Computed values

## Pt(111) on top of InOF(011)
r²SCAN+rVV10 results
remark: this method failed a lab check: work of separation
work of separation: 1.06 J/m²